Calculated properties

| Compound | Symmetry | Case | Theory | Remark | Result |
|---|---|---|---|---|---|
| CdTaSbO6 | P-31c | - | r2SCAN | - | magnitude of the O quadrupole coupling constant 3.98 MHz; highest O NQR frequency 1.10 MHz |
| BaZnSi3O8 | P-1 | - | r2SCAN | - | electron Fröhlich parameter α_e 2.90; conduction-band polaron binding energy 154 meV; polaron mass for electrons 0.87 m0; mean longitudinal optical phonon energy 51 meV |
| Ag3In4AsS6 | R3 | bands: hse06, direction: fastest, kelvin: 300, field: 100, length: 50 | ensemble Monte Carlo (on r2SCAN's valleys corrected by HSE06) | - | peak drift velocity v_p of electrons 2.05 10⁷ cm/s; field required for 90% of maximum electron velocity 23 kV/cm; average electron velocity over the first 50 nm at 100 kV/cm 3.40 10⁷ cm/s; μ_e along the field (Monte Carlo) 1100 cm² V⁻¹ s⁻¹ |
| Sc7InN8 | P4/mmm | Y-on-Sc substitution (site 1 of 4), Y doping level: 7.14% | HSE06 | - | lattice constant a 3.207 angstrom; c lattice constant 18.18 angstrom; average nearest-neighbor distance at the 6-coordinate dopant site 2.316 angstrom; per-atom volume change ΔV/V_0 1.896 % |
| Mg3CdS4 | P-43m | - | HSE06 | - | high-frequency dielectric constant 4.07; optical index n 2.02; double refraction 0.000; below-bandgap Fresnel reflectance 0.114; α_e 22.5 Å³ per formula unit |
| ScAlTeO6 (110) surface | P4_2nm | - | r2SCAN | - | specific surface energy 1.29 J m-2 |
| TaNiPtCu | I-4m2 | - | r2SCAN | - | asymmetry parameter of the electric field gradient at Ta 0.00; principal EFG component V_zz at the Ni site -3.69 ×10²¹ V/m²; asymmetry parameter of the electric field gradient at Ni 0.00 |
| In2Al4N3Sb3 | P3m1 | - | r2SCAN-L | - | volume 20.8 A^3/atom |
| PtAlGe | F-43m | - | r2SCAN | - | ε_2^inter(0.5 eV) 4.2; ε_2^inter(0.75 eV) 19; ε_2^inter(1 eV) 19; ε_2^inter(1.25 eV) 13; ε_2^inter(1.5 eV) 11; ε_2^inter(2 eV) 7.1 |
| Fe3O4 | Cmcm | - | r2SCAN+U shifted to the HSE06 gap | - | calculated offset of the absorption onset above the band gap 0.18 eV; direct absorption edge (α = 10 μm⁻¹) 1.81 eV; α_dir(589 nm) 11 per μm; limiting efficiency of a 0.5-micrometre-thick solar cell based on the direct absorption spectrum 23.1 % |
| Sr2Ru2Ga2C | C2/m | - | r2SCAN | - | mean Bader charge on strontium atoms 1.40 e; mean Bader charge on ruthenium atoms -0.54 e; mean Bader charge on gallium atoms -0.37 e; mean Bader charge on carbon atoms -0.98 e |
| Bi2SiO5 | Pnma | - | r2SCAN | - | electron effective mass along the c axis 1.1 m0; effective electron mass in the a direction 1.2 m0; electron effective mass m_e* along the b direction 1.3 m0 |
| Y4Cu2ZnAl | R-3m | - | r2SCAN | - | g(E_F) 0.68 per eV per atom |
| Ba2Pt6ZnGe | C2/m | - | r2SCAN | - | volume-normalised absorption cross-section of a small spherical particle in water over 400–700 nm 14 μm²/μm³; volume-normalised absorption cross-section of a small spherical particle in water over 700–1350 nm 5.3 μm²/μm³ |
| LuBiO3 | R3c | - | r2SCAN | - | magnitude of the Bi quadrupole coupling constant 428 MHz; highest Bi NQR frequency 71.3 MHz; principal EFG component V_zz at the O site 5.60 ×10²¹ V/m²; asymmetry parameter of the electric field gradient at O 0.20; magnitude of the O quadrupole coupling constant 3.47 MHz; highest O NQR frequency 1.03 MHz |
| YbCo2Si2 | I4/mmm | - | r2SCAN | - | ε_1 at 633 nm -3.6; ε_2 at 633 nm 15 |
| AgGa2AsSe2 | I-4m2 | Si-on-Ga substitution | r2SCAN+rVV10 with HSE06 band edges | - | (+/0) thermodynamic transition level above the valence band edge 0.90 eV; (+/0) thermodynamic transition level below the conduction band edge 0.01 eV |
| Pt3Pd/a-Al2O3 gate stack | - | - | r2SCAN | a learned potential made the glass | workfunction of the detached gate metal 5.17 eV; unrelaxed work of adhesion 1.17 J m-2 |
| CrRu4Ga2Al | P4/mmm | - | r2SCAN | the magnetic order is undecided | total magnetic moment per atom 0.14 Bohr magnetons per atom |
| Ge3Si3N8 | P-6 | - | HSE06 | - | volume 11.3 A^3/atom |
| Ca3Cu2Zn2As4 | P-3m1 | electrons | HSE06 + spin-orbit coupling | - | Seebeck coefficient S at T = 900 K and doping concentration 1e+18 cm⁻³ -38 uV/K; Seebeck coefficient S at T = 900 K and doping concentration 1e+19 cm⁻³ -447 uV/K; Seebeck coefficient S at T = 900 K and doping concentration 1e+20 cm⁻³ -316 uV/K; Seebeck coefficient S at T = 900 K and doping concentration 1e+21 cm⁻³ -145 uV/K |
| Li4Sr3SnPbN6 | Cm | - | r2SCAN | - | ⟨d⟩ from the Pb site to its 4 NNs 2.224 angstrom |
| Mg2Si2AsP3 | C2 | Al-on-Si substitution, in the growth limit that most favours this defect | r2SCAN with HSE06 band edges | - | formation energy at the VBM for charge state +1 2.11 eV; formation energy at the VBM for charge state 0 1.64 eV; formation energy at the VBM for charge state -1 1.69 eV |
| Cd3Pd/a-ZrO2 gate stack | - | - | r2SCAN with HSE06 band edges | a learned potential made the glass; doubtful | p-type Schottky barrier height 3.935 eV |